Simulation summary

DFT-PBEsol predicts that K3H2F [Immm, No. 71] has a volume of the conventional unit cell of 247.2 Å³ and a number of formula units Z of 2.
DFT (r2SCAN) predicts that Ba2CdAs2 [Ibam] has a cell volume (20 atoms) of 657.8 Å³.
DFT (r2SCAN) gives Pa2As3 [P4/nmm, No. 129] a cell volume V of 228.1 Å³ and a number of atoms in the cell of 10.
DFT (r2SCAN) gives CaHfPd6 [P4/mmm, No. 123] a unit cell volume of 131.6 Å³, a number of atoms in the cell of 8 and a volume per atom of 16.45 Å³.
mBEEF predicts that AlB2-type scandium diboride has a conventional cell volume (3 atoms) of 30.14 Å³.
DFT (r2SCAN) predicts that rock-salt cerium mononitride has a unit cell volume (Z = 4) of 127.7 Å³ and a volume per atom of 15.96 Å³.
r2SCAN+D3(BJ) predicts that C34H42N6NiS4 [P-1, No. 2] has a cell volume (87 atoms) of 874.3 Å³.
DFT (LDA) predicts that InZn2Sn [Fm-3m, No. 225] has a cell volume V (Z = 4) of 313.8 Å³.
DFT (r2SCAN) gives Ca2Ag(PO4)2 [P-1] a volume of the unit cell of 174.2 Å³ and a number of atoms in the cell of 13.
rev-vdW-DF2 gives LiIr [P-6m2] a cell volume (2 atoms) of 26.73 Å³.
DFT-PBEsol gives Ca2AuCu4As3 [P-4m2] a unit cell volume (Z = 1) of 174.4 Å³.
r2SCAN+rVV10 gives AgTeO2F [P21/m, No. 11] a volume of the conventional unit cell of 156.1 Å³, a number of formula units Z of 2 and a volume per atom of 15.61 Å³.
DFT (r2SCAN) predicts that Hf4NbN5 [R-3m, No. 166] has a volume of the unit cell (hexagonal axes, Z = 3) of 340.4 Å³.
DFT-PBEsol gives AlIn3P2AsSb [P1] a unit cell volume of 213.6 Å³ and a number of formula units Z of 1.
revPBE+D3(BJ) gives CuPt-ordered InGaAs2 a volume of the unit cell (hexagonal axes) of 312.1 Å³, a number of atoms in the cell of 12 and a volume per atom of 26.01 Å³.
DFT (r2SCAN) predicts that AgZnSi3As5 [P1, No. 1] has a unit cell volume of 219.0 Å³ and a number of atoms in the cell of 10.